At the PBE level, trigonal GaInBi₂ (space group P3m1, No. 156) shows a unit cell volume of 146.7 Å³ and a number of formula units Z of 1.
At the PET-OMat-S (machine-learned potential) level, orthorhombic TiW₂NbSi₄ (space group Pmm2, No. 25) shows a volume of the unit cell of 121.3 Å³ and a number of atoms in the cell of 8.
At the PBE+U level, RbHoFeF6 (space group Imma) shows a volume of the unit cell of 708.5 Å³ and a number of formula units Z of 4.
According to revTPSS, CaC2-type cerium dicarbide has a cell volume V (Z = 2) of 88.14 Å³ and a volume per atom of 14.69 Å³.
According to LDA, rock salt caesium fluoride (space group Fm-3m, No. 225) has a conventional cell volume (8 atoms) of 195.1 Å³.
According to optB88-vdW, orthorhombic BaMgAg₂Au (space group Imm2, No. 44) has a cell volume of 249.5 Å³, a number of atoms in the cell of 10 and a volume per atom of 24.95 Å³.
According to r2SCAN, monoclinic Y₄HfN₅ (space group C2/m, No. 12) has a volume of the unit cell of 277.6 Å³, a number of atoms in the cell of 20 and a volume per atom of 13.88 Å³.
At the r2SCAN level, Mn4IrPd3 (space group I4mm) shows a unit cell volume (Z = 2) of 233.0 Å³.